Simulation summary

According to DFT (PBE), BiLaSr (I4/mmm, tetragonal) has a cell volume V (Z = 4) of 443.5 Å³ and a volume per atom of 36.96 Å³.
According to rigid-ion Morse (force field), tin(IV) oxide (Pnma, orthorhombic) has a cell volume V (12 atoms) of 139.9 Å³ and a volume per atom of 11.66 Å³.
At the SevenNet-l3i5 (machine-learned potential) level, Mg₂Si₃O₈ (C2/m, monoclinic) shows a cell volume V of 240.7 Å³, a number of formula units Z of 2 and a volume per atom of 9.258 Å³.
At the DFT (PBEsol) level, TiZrNb₂O₈ (Pm, monoclinic) shows a cell volume V of 127.0 Å³ and a number of formula units Z of 1.
According to DFT (PBEsol), VTaO₅ (P2/m, monoclinic) has a cell volume V of 157.5 Å³ and a number of atoms in the cell of 14.
According to DFT (PBE), TaBGe₂ (R3m, rhombohedral) has a cell volume V (hexagonal axes) of 195.4 Å³, a number of atoms in the cell of 12 and a volume per atom of 16.28 Å³.
According to r2SCAN meta-GGA, sulvanite-type NbCu₃Te₄ has a cell volume V of 211.6 Å³ and a number of atoms in the cell of 8.
At the MACE-MPA-0 (machine-learned potential) level, CoIr₆Fe (P4/mmm, tetragonal) (remark: not the ground state) shows a cell volume V of 110.8 Å³ and a number of formula units Z of 1.